Ag2YInS4 (I-4, #82) by DFT-LDA -> unit cell volume (16 atoms) 383.5 Å³
Hf2SnS6 (P-1, #2) by r²SCAN+D3(BJ) -> unit cell volume 203.5 Å³, number of atoms in the cell 9
Ga2Al3Sb5 (Cm, #8) by N12 -> volume of the unit cell 572.5 Å³, number of formula units Z 2
ZnPbSn2P3Sb (P1) by r2SCAN meta-GGA -> cell volume (Z = 1) 219.6 Å³
Li2Si3O7 (Pbcm, #57) by DFT (PBEsol) -> unit-cell volume 578.3 Å³, number of formula units Z 4
Cs2AgYI6 (Fm-3m, #225) by AM05 -> unit cell volume 1731 Å³, number of atoms in the cell 40, volume per atom 43.28 Å³
Zr2SSeTe2 (P3m1, #156) by DFT-LDA -> conventional cell volume 150.0 Å³, number of formula units Z 1
GaIn3N4 (P-43m) by DFT (PBEsol) -> conventional cell volume (8 atoms) 115.1 Å³
NbW2TaSe8 (P3m1) by PBE+D3(BJ) -> cell volume V 246.8 Å³, number of atoms in the cell 12, volume per atom 20.57 Å³
Ta3AlC2 (P63/mmc) by SevenNet-l3i5 (machine-learned potential) -> volume of the conventional unit cell 161.2 Å³, number of formula units Z 2
NiAuMg2 (P4/mmm, #123) by PET-OMAD-S (machine-learned potential) (remark: doubtful: it relaxed to a cell whose proportions differ from the given one's by over 8%) -> unit cell volume 61.88 Å³, number of formula units Z 1, volume per atom 15.47 Å³
U3Ta2NbC6 (C2/m, #12) by r2SCAN meta-GGA -> cell volume (Z = 2) 311.3 Å³, volume per atom 12.97 Å³